Simulation summary

We ran r2SCAN+rVV10 on monoclinic Au2SbS2 in C2/m, #12 and found that its energy separation between the two highest valence bands is 0.07 eV.
We ran r2SCAN+rVV10 on monoclinic NaLiZn2Cl6 in C2/c, #15 and found that its energy separation between the two highest valence bands is 0.18 eV.
We ran DFT (r2SCAN) on rhombohedral K2Pb(SeO3)2 in R-3m, #166 and found that its energy separation between the two highest valence bands is 0.53 eV.
When orthorhombic Pb5Zr3Ti2O15 in Cmm2, #35 is calculated with DFT (r2SCAN), the energy separation between the two highest valence bands is 0.00 eV.
We ran DFT (r2SCAN) on orthorhombic SrCa2S3 in Immm, #71 and found that its energy separation between the two highest valence bands is 0.00 eV.
When trigonal BaSnPoO6 in P312, #149 is calculated with DFT (r2SCAN), the energy separation between the two highest valence bands is 0.00 eV.
We ran r2SCAN+rVV10 on triclinic C10H5BrO3 in P-1, #2 and found that its energy separation between the two highest valence bands is 0.02 eV.
We ran DFT (r2SCAN) on orthorhombic SrPbGa4O8 in Imm2, #44 and found that its energy separation between the two highest valence bands is 0.06 eV.
When wurtzite-derived Zn2PN3 is calculated with DFT (r2SCAN), the energy separation between the two highest valence bands is 0.61 eV.
When monoclinic RbNaSrBr4 in P21/m, #11 is calculated with r2SCAN+rVV10, the energy separation between the two highest valence bands is 0.00 eV.
We ran r2SCAN+rVV10 on monoclinic C10H20F2N2O2Si2 in P21/c, #14 and found that its energy separation between the two highest valence bands is 0.00 eV.
When rhombohedral KSn4(PO4)3 in R3c, #161 is calculated with DFT (r2SCAN), the energy separation between the two highest valence bands is 0.00 eV.
We ran r2SCAN+rVV10 on monoclinic C4H3Cl2NS in P21/c, #14 and found that its energy separation between the two highest valence bands is 0.00 eV.
We ran r2SCAN+rVV10 on triclinic C10H12Nd2O14 in P-1, #2 and found that its energy separation between the two highest valence bands is 0.34 eV.
We ran DFT (r2SCAN) on monoclinic PdV2O6 in C2/m, #12 and found that its energy separation between the two highest valence bands is 0.71 eV.
We ran DFT (r2SCAN) on Mg9Si5 in R-3 and found that its energy separation between the two highest valence bands is 0.00 eV.